Computed values

formula & symmetry & functional & convex hull distance ΔE$_{hull}$ [meV per atom] & cohesive energy E$_{c}$ [eV per atom] & density of states at the Fermi level [per eV per atom] & unrenormalised electronic heat capacity coefficient [mJ/(mol K²)] & mass density [g/cm3] & formation energy per atom including spin-orbit coupling [eV per atom] \\
\hline
Ca3Pt2P3 & Cmcm & r2SCAN & 49 & 4.71 & 0.25 & 4.80 & 6.18 & -1.224 \\